InO (I4/mmm), (001) slab, terminated by In over 2 O, from the bulk band edges
functional: HSE06 hybrid DFT
surface ionization energy: 5.7 eV

SnSiS<sub>3</sub> (P2<sub>1</sub>/c), (110) slab, terminated by S (out of 3 S) over S, S (out of SnS), Si, Si, S, Sn (out of SnS), 2 S (out of 3 S) and Sn, from the bulk band edges
functional: r2SCAN+rVV10
surface ionization energy: 6.3 eV

Ca<sub>3</sub>Al<sub>2</sub>As<sub>4</sub> (C2/c), (10-1) slab, terminated by Al over CaAs, from the bulk band edges
functional: r2SCAN meta-GGA
surface ionization energy: 4.0 eV

jimboite (Mn<sub>3</sub>(BO<sub>3</sub>)<sub>2</sub>), (010) slab, terminated by O over B, 2 O and 3 Mn, from the bulk band edges
functional: HSE06 hybrid DFT
surface ionization energy: 7.1 eV

Ba<sub>6</sub>Mg<sub>7</sub>F<sub>26</sub> (Immm), (123) slab, terminated by F over 2 F, F, 2 F, MgF<sub>5</sub>, Mg and Ba<sub>3</sub>Mg<sub>2</sub>F<sub>2</sub>, from the bulk band edges
functional: HSE06 hybrid DFT
surface ionization energy: 9.5 eV

HfSnS3 (P21/c), (100) surface
functional: r2SCAN meta-GGA
surface ionization energy: 5.4 eV

ZnAl2SeS3 (P1), (001) surface, ending in half a plane of Al over Se, from the bulk band edges
functional: r2SCAN meta-GGA
surface ionization energy: 6.8 eV

BaAg<sub>2</sub>TiS<sub>4</sub> (I222), (010) slab, terminated by 2 S over BaAg<sub>2</sub>Ti, from the bulk band edges
functional: HSE06 hybrid DFT
surface ionization energy: 5.5 eV

Ag<sub>2</sub>BeSiS<sub>4</sub> (Pc), (010) slab
functional: r2SCAN meta-GGA
surface ionization energy: 6.2 eV

trigonal Cr<sub>2</sub>S<sub>3</sub>, (10-10) slab, terminated by Cr<sub>3</sub>S<sub>4</sub> over Cr<sub>2</sub>S<sub>4</sub>, from the bulk band edges
functional: r2SCAN meta-GGA
surface ionization energy: 6.2 eV

CaY4ReIr2AlH24 (P3m1), (11-20) surface
functional: r2SCAN meta-GGA
surface ionization energy: 4.5 eV

ordered GeS<sub>1.5</sub>Se<sub>0.5</sub>, two-dimensional crystal
functional: HSE06 hybrid DFT
ionization energy: 6.4 eV

ordered CdTe<sub>0.75</sub>S<sub>0.25</sub> (Pmn2<sub>1</sub>), (010) slab, terminated by Cd over Te, from the bulk band edges
functional: HSE06 hybrid DFT
surface ionization energy: 5.9 eV

SrMnIrO<sub>6</sub> (P312), (0001) slab, terminated by half a layer of Sr over 3 O, from the bulk band edges
functional: HSE06 hybrid DFT
surface ionization energy: 4.4 eV

GdCuO<sub>3</sub> (Pnma), (100) slab, t<sub>film</sub> = 6.2 Å
functional: DFT (PBEsol)
surface ionization energy: 5.6 eV

SnSO4 (Pnma), (100) surface, ending in O (out of SO) over S (out of SO) and 2 O, from the bulk band edges
functional: r2SCAN+rVV10
surface ionization energy: 8.3 eV